Calculated properties

CdIn2GeO6 (R-3, rhombohedral) by TM -> unit-cell volume (hexagonal axes) 367.0 Å³, number of atoms in the cell 30
CsCl-type HfCo by LDA -> cell volume V 29.10 Å³, number of atoms in the cell 2
SrTiInSi2 (P21/m) by r²SCAN -> volume of the conventional unit cell 1717 Å³, number of formula units Z 16
Ga4AsBi3 (I-42m, tetragonal) by r²SCAN -> volume of the conventional unit cell (Z = 2) 471.0 Å³
Mn4RuGa5 (P4/m, tetragonal) by r²SCAN -> cell volume V (10 atoms) 142.3 Å³, volume per atom 14.23 Å³
KNa3Si8 (P6/mmm, hexagonal) by r²SCAN -> cell volume V 270.1 Å³, number of formula units Z 1
TlBiSe2 (R-3m, rhombohedral) by r2SCAN+rVV10 -> unit cell volume (hexagonal axes, Z = 6) 719.8 Å³
CaCdCo4O8 (F-43m, cubic) by CHGNet 0.3.0 (machine-learned potential) -> unit cell volume (Z = 4) 618.4 Å³
YCd (Pm-3m) by r2SCAN+rVV10 -> unit cell volume (2 atoms) 51.50 Å³, volume per atom 25.75 Å³
Hf2CSb (P63/mmc, hexagonal) by r²SCAN -> unit cell volume (8 atoms) 138.6 Å³
orthorhombic BaI2 by r2SCAN+rVV10 -> volume of the conventional unit cell 500.9 Å³, number of atoms in the cell 12, volume per atom 41.74 Å³
PdNiTe4 (P2/m, monoclinic) by r2SCAN+D3(BJ) -> cell volume V (Z = 1) 140.5 Å³